DFT results

crystal, symmetry, method, remark, result
rhombohedral Cs3Mn2GeCl9, R3m, r2SCAN+rVV10, or more, maximum directional electron effective mass 50 m_0; highest hole effective mass in any crystal direction 50 m_0
monoclinic TaNbO4Cl2, P21/m, r2SCAN+rVV10, or more, maximum directional electron effective mass 50 m_0
monoclinic Si12O23, C2, r²SCAN, or more, maximum directional electron effective mass 50 m_0; highest hole effective mass in any crystal direction 50 m_0